{"compound": "tetragonal SrZrO2Te", "space_group": "P4mm", "method": "GGA-PBEsol", "frequency of the lowest Γ-point optical mode (negative values denote imaginary frequencies) [cm⁻¹]": 89.42, "average ε_∞": 6.155, "n_avg (long-wavelength limit, mean over directions)": 2.481}
{"compound": "orthorhombic LuSc2InN4", "space_group": "Pmmm", "method": "r²SCAN", "frequency of the lowest Γ-point optical mode (negative values denote imaginary frequencies) [cm⁻¹]": 112.5, "lattice thermal conductivity (κ_xx + κ_yy + κ_zz)/3 at room temperature [W/(m·K)]": 12.18, "average lattice thermal conductivity of the isotopically pure crystal at room temperature [W/(m·K)]": 12.19}
{"compound": "orthorhombic Ge3Si3C2", "space_group": "Pmm2", "method": "SevenNet-0 (machine-learned potential)", "remark": "doubtful: it relaxed to a cell whose proportions differ from the given one's by over 8%", "frequency of the lowest Γ-point optical mode (negative values denote imaginary frequencies) [cm⁻¹]": 88.07}
{"compound": "tetragonal Ca2InGaN2", "space_group": "P4mm", "method": "PET-OMat-S (machine-learned potential)", "frequency of the lowest Γ-point optical mode (negative values denote imaginary frequencies) [cm⁻¹]": 105.0}
{"compound": "tetragonal potassium niobate", "system": "ε_[001] = -3%, uniaxial", "method": "optB88-vdW", "remark": "doubtful", "frequency of the lowest Γ-point optical mode (negative values denote imaginary frequencies) [cm⁻¹]": -214.1}
{"compound": "TiMo2", "space_group": "P4/nmm", "method": "PET-MAD-S 1.6 (machine-learned potential)", "frequency of the lowest Γ-point optical mode (negative values denote imaginary frequencies) [cm⁻¹]": 96.17}
{"compound": "LiIn3P2Te2", "space_group": "P-4m2", "method": "GGA-PBEsol", "frequency of the lowest Γ-point optical mode (negative values denote imaginary frequencies) [cm⁻¹]": 33.04}
{"compound": "tetragonal HfAg2", "space_group": "P4/nmm", "system": "at 7.5 GPa", "method": "PET-OMat-S (machine-learned potential)", "frequency of the lowest Γ-point optical mode (negative values denote imaginary frequencies) [cm⁻¹]": 65.37}
{"compound": "orthorhombic TaNi2Cu", "space_group": "Pmmm", "system": "using the TaPt2Cu cell parameters", "method": "HSE", "frequency of the lowest Γ-point optical mode (negative values denote imaginary frequencies) [cm⁻¹]": 61.46}
{"compound": "trigonal SrPtTeO6", "space_group": "P312", "system": "-1.5% equibiaxial strain in (0001)", "method": "GGA-PBEsol", "frequency of the lowest Γ-point optical mode (negative values denote imaginary frequencies) [cm⁻¹]": 123.4, "average ε_∞": 4.378, "n_avg (long-wavelength limit, mean over directions)": 2.092, "optical birefringence (extraordinary minus ordinary)": -0.405}
{"compound": "tetragonal Al5P2As3", "space_group": "I-4m2", "system": "at 3 GPa", "method": "r²SCAN", "frequency of the lowest Γ-point optical mode (negative values denote imaginary frequencies) [cm⁻¹]": 80.75, "average ε_∞": 7.767, "n_avg (long-wavelength limit, mean over directions)": 2.787}
{"compound": "tetragonal Cd2OTe", "space_group": "I-42d", "method": "HSE", "frequency of the lowest Γ-point optical mode (negative values denote imaginary frequencies) [cm⁻¹]": 44.97}
{"compound": "Cd2Zn2S3Te", "space_group": "R3m", "method": "Stillinger-Weber (force field)", "frequency of the lowest Γ-point optical mode (negative values denote imaginary frequencies) [cm⁻¹]": 48.90}
{"compound": "tetragonal Hf2Al", "space_group": "I4/mmm", "method": "GGA-PBEsol", "frequency of the lowest Γ-point optical mode (negative values denote imaginary frequencies) [cm⁻¹]": 127.8}
{"compound": "tetragonal Na2CsNbO4", "space_group": "I-42m", "method": "HSE", "frequency of the lowest Γ-point optical mode (negative values denote imaginary frequencies) [cm⁻¹]": 90.52}
{"compound": "orthorhombic Na2AgCl3", "space_group": "Immm", "system": "-1% equibiaxial strain in (001)", "method": "HSE", "frequency of the lowest Γ-point optical mode (negative values denote imaginary frequencies) [cm⁻¹]": 56.52}